* β-zirconium diiodide, conduction-band electrons: HSE06 + SOC highest power factor over relaxation time (300 K) 26 ×10¹⁰ W/(m K² s), highest power factor over relaxation time (600 K) 45 ×10¹⁰ W/(m K² s), highest power factor over relaxation time (900 K) 52 ×10¹⁰ W/(m K² s)
* As1 Be1 P1 Si1 in I212121, No. 24, conduction-band electrons: r²SCAN + SOC highest power factor over relaxation time (with a coefficient of at least 100 microvolt per K, 300 K) 2.9 ×10¹⁰ W/(m K² s), highest power factor over relaxation time (with a coefficient of at least 100 microvolt per K, 600 K) 17 ×10¹⁰ W/(m K² s), highest power factor over relaxation time (with a coefficient of at least 100 microvolt per K, 900 K) 48 ×10¹⁰ W/(m K² s)
* calcium pyrotantalate in Fd-3m, No. 227, conduction-band electrons: HSE06 + SOC highest power factor over relaxation time (300 K) 9.1 ×10¹⁰ W/(m K² s), highest power factor over relaxation time (600 K) 20 ×10¹⁰ W/(m K² s), highest power factor over relaxation time (900 K) 24 ×10¹⁰ W/(m K² s)
* half-Heusler HfRhBi, free holes: r²SCAN + SOC (remark: The undoped crystal's own electrons and holes change the coefficient by 10 μV/K or more up to 10¹⁸ per cm³ at 600 K and up to 10¹⁹ at 900 K, and the second set's often at heavier doping and lower temperature too. Those values hang on the gap, and on giving electrons and holes the same relaxation time. HSE06 gives these bands a gap of 0.76 eV) highest power factor over relaxation time (with a coefficient of at least 100 microvolt per K, 600 K) 27 ×10¹⁰ W/(m K² s)
* AgAlGeTe4 in I-4, electrons: r²SCAN + SOC (remark: The undoped crystal's own electrons and holes change the coefficient by 10 μV/K or more up to 10¹⁸ per cm³ at 600 K and up to 10¹⁹ at 900 K, and the second set's often at heavier doping and lower temperature too. Those values hang on the gap, and on giving electrons and holes the same relaxation time. r2SCAN usually makes a gap too narrow. HSE06 gives these bands a gap of 0.88 eV) highest power factor over relaxation time (with a coefficient of at least 100 microvolt per K, 300 K) 2.5 ×10¹⁰ W/(m K² s), highest power factor over relaxation time (with a coefficient of at least 100 microvolt per K, 600 K) 6.7 ×10¹⁰ W/(m K² s), highest power factor over relaxation time (with a coefficient of at least 100 microvolt per K, 900 K) 13 ×10¹⁰ W/(m K² s)
* B1 Ge1 Li1 O4 in I-4, No. 82, conduction-band electrons: HSE06 + SOC highest power factor over relaxation time (300 K) 3.1 ×10¹⁰ W/(m K² s), highest power factor over relaxation time (600 K) 8.6 ×10¹⁰ W/(m K² s), highest power factor over relaxation time (900 K) 15 ×10¹⁰ W/(m K² s)
* actinium oxychloride in P4/nmm, No. 129, conduction-band electrons: r²SCAN + SOC highest power factor over relaxation time (300 K) 3.2 ×10¹⁰ W/(m K² s), highest power factor over relaxation time (600 K) 8.8 ×10¹⁰ W/(m K² s), highest power factor over relaxation time (900 K) 16 ×10¹⁰ W/(m K² s)
* lead zirconate in Amm2, No. 38, free holes: HSE06 + SOC highest power factor over relaxation time (300 K) 8.9 ×10¹⁰ W/(m K² s), highest power factor over relaxation time (600 K) 28 ×10¹⁰ W/(m K² s), highest power factor over relaxation time (900 K) 52 ×10¹⁰ W/(m K² s)